compound & symmetry & theory & result \\
\hline
AlGa$_{3}$P$_{4}$ & Amm2 & GFN1-xTB (tight binding) & volume of the unit cell 355.4 Å³; number of formula units Z 2; volume per atom 22.21 Å³ \\
Na2ZnSnO4 & I-4 & r2SCAN+rVV10 & volume of the unit cell (16 atoms) 219.5 Å³; volume per atom 13.72 Å³ \\
ZnS & P3m1 & r2SCAN & volume of the unit cell (Z = 22) 860.9 Å³ \\
MgO$_{4}$ & P2/m & BEEF-vdW & volume of the unit cell 64.01 Å³; number of formula units Z 1 \\
SnHgCu$_{2}$S$_{2}$Te$_{2}$ & Fmm2 & r2SCAN & volume of the unit cell (32 atoms) 820.2 Å³; volume per atom 25.63 Å³ \\
LiSb$_{3}$O$_{4}$I$_{2}$ & Amm2 & r2SCAN & volume of the unit cell 390.3 Å³; number of atoms in the cell 20; volume per atom 19.51 Å³ \\
Ni3Pt2AgGaTe2 & I4mm & r2SCAN & volume of the unit cell (18 atoms) 318.4 Å³ \\
GdCu3Fe4O12 & Im-3 & r2SCAN+U & volume of the unit cell (40 atoms) 402.0 Å³ \\
Tl2TeO3 & Pmn21 & r2SCAN & volume of the unit cell 259.9 Å³; number of formula units Z 2 \\
AlAgRb$_{2}$Sb$_{2}$ & Ibam & r2SCAN+rVV10 & volume of the unit cell (Z = 4) 751.7 Å³ \\
NbVFe2Sb2 & P-4m2 & r2SCAN & volume of the unit cell 99.86 Å³; number of formula units Z 1 \\
MgGaAsO & Pca21 & r2SCAN & volume of the unit cell 269.5 Å³; number of atoms in the cell 16 \\
SnPb$_{4}$Se$_{3}$Te$_{2}$ & R3m & GFN1-xTB (tight binding) & volume of the unit cell (hexagonal axes, Z = 3) 801.4 Å³ \\
PtZrS$_{4}$ & P2/c & PBE+D3(BJ) & volume of the unit cell 241.2 Å³; number of formula units Z 2 \\
Ni$_{3}$ZrC$_{4}$ & P6$_{3}$/m & PBE & volume of the unit cell 149.4 Å³; number of atoms in the cell 16 \\
Hf$_{3}$ScC$_{4}$ & R$\bar{3}$m & r2SCAN & volume of the unit cell (hexagonal axes) 301.4 Å³; number of atoms in the cell 24 \\
ZnHg$_{2}$Pb$_{2}$Te$_{5}$ & I$\bar{4}$m2 & r2SCAN & volume of the unit cell (Z = 2) 771.2 Å³ \\
Sr2CaMgF8 & I4/mmm & PET-MAD-S 1.6 (machine-learned potential) & volume of the unit cell 333.3 Å³; number of atoms in the cell 24 \\
ThB$_{12}$ & Fm$\bar{3}$m & PBEsol & volume of the unit cell (Z = 4) 432.1 Å³; volume per atom 8.309 Å³ \\
Sn$_{3}$O$_{2}$Br$_{2}$ & C2/m & r2SCAN+rVV10 & volume of the unit cell 675.1 Å³; number of atoms in the cell 28 \\
Sr3Ti2NbO9 & P4/mmm & PBE & volume of the unit cell (15 atoms) 189.8 Å³; volume per atom 12.65 Å³ \\
AlGaSbP & Cm & PBEsol & volume of the unit cell 583.0 Å³; number of formula units Z 6 \\
LuY$_{2}$La$_{3}$Sb$_{3}$P$_{3}$ & Cm & MACE-MPA-0 (machine-learned potential) & volume of the unit cell (Z = 2) 678.7 Å³; volume per atom 28.28 Å³ \\
Hg$_{2}$MgS$_{3}$ & Cmc2$_{1}$ & HSE06 & volume of the unit cell (24 atoms) 595.1 Å³; volume per atom 24.79 Å³ \\